- Fe4PtNi (space group Cmmm), -0.8% biaxial strain in the (001) plane: PBEsol+DMFT Sommerfeld coefficient γ 100.86 mJ/(mol K²)
- orthorhombic V$_2$ZrC$_2$ (space group Immm): PBEsol+DMFT Sommerfeld coefficient γ 4.765 mJ/(mol K²)
- cubic RhFeTi$_2$ (space group Fm$\bar{3}$m): PBEsol+DMFT Sommerfeld coefficient γ 13.532 mJ/(mol K²)
- La3Co2Ga3 (space group C2/m), (010) surface, 4.4 Å film: PBEsol+DMFT Sommerfeld coefficient γ 15.064 mJ/(mol K²)
- L12 Co$_3$Ta (space group Pm$\bar{3}$m): PBEsol+DMFT Sommerfeld coefficient γ 11.304 mJ/(mol K²)
- Hf2Rh6C (space group Fm-3m): PBEsol+DMFT Sommerfeld coefficient γ 17.973 mJ/(mol K²)
- tetragonal Pd$_3$CaB (space group P4mm), +4.5% shear strain between [001] and [110]: PBEsol+DMFT Sommerfeld coefficient γ 4.355 mJ/(mol K²)
- cubic In$_2$Ni$_6$N (space group Fm$\bar{3}$m), (111)-oriented surface, 13.0 Å film: PBEsol+DMFT Sommerfeld coefficient γ 23.274 mJ/(mol K²)
- monoclinic CuRhSe$_4$ (space group P2/m), (100)-oriented surface, 4.8 Å film: PBEsol+DMFT Sommerfeld coefficient γ 8.496 mJ/(mol K²)
- tetragonal VNi$_2$AgS$_4$ (space group P$\bar{4}$2m), +2.4% uniaxial strain along [110]: PBEsol+DMFT Sommerfeld coefficient γ 60.352 mJ/(mol K²)
- tetragonal Ru$_3$NbSi$_2$ (space group P4/mmm): PBEsol+DMFT Sommerfeld coefficient γ 8.424 mJ/(mol K²)
- CrFeIr2 (space group Pmmm), +2% biaxial strain in the (001) plane: PBEsol+DMFT Sommerfeld coefficient γ 39.232 mJ/(mol K²)
- Fe3Sn (space group P63/mmc): PBEsol+DMFT Sommerfeld coefficient γ 143.44 mJ/(mol K²)
- orthorhombic Pd$_2$Ni$_6$Ru (space group Immm): PBEsol+DMFT Sommerfeld coefficient γ 84.267 mJ/(mol K²)
- tetragonal Co$_2$HfB$_2$ (space group I4/mmm), (100)-oriented surface, 3.4 Å film: PBEsol+DMFT Sommerfeld coefficient γ 10.645 mJ/(mol K²)
- orthorhombic ordered NbMo$_{0.5}$W$_{0.5}$PtAl$_5$ (space group Fmm2), at 5 GPa: PBEsol+DMFT Sommerfeld coefficient γ 7.840 mJ/(mol K²)
- PdNi4Cu4 (space group I4/mmm): PBEsol+DMFT Sommerfeld coefficient γ 51.579 mJ/(mol K²)
- monoclinic PdCoB$_2$ (space group P2$_1$/c): PBEsol+DMFT Sommerfeld coefficient γ 7.172 mJ/(mol K²)
- rhombohedral AlPt$_4$Nb$_2$Ti (space group R$\bar{3}$m): PBEsol+DMFT Sommerfeld coefficient γ 22.368 mJ/(mol K²)
- tetragonal Ni$_5$SiAs (space group P4/mmm): PBEsol+DMFT Sommerfeld coefficient γ 12.334 mJ/(mol K²)
- rhombohedral Mo$_2$VC$_2$ (space group R$\bar{3}$m): PBEsol+DMFT Sommerfeld coefficient γ 7.250 mJ/(mol K²)
- tetragonal Au$_3$MnTi$_4$ (space group P4/mmm), on the lattice of Ti4MnCu3: PBEsol+DMFT Sommerfeld coefficient γ 26.464 mJ/(mol K²)
- monoclinic MoW$_2$TaP$_4$ (space group C2): PBEsol+DMFT Sommerfeld coefficient γ 10.200 mJ/(mol K²)
- orthorhombic PbSn$_3$Rh$_2$ (space group Fmm2): PBEsol+DMFT Sommerfeld coefficient γ 6.504 mJ/(mol K²)